Q: What does r²SCAN+rVV10 give for monoclinic IrPtSe4 (No. 10)?
A: The reflectivity at 450 nm is 47 %, the reflectivity at 550 nm is 45 %, the reflectivity at 633 nm is 44 % and the reflectivity at 650 nm is 44 %.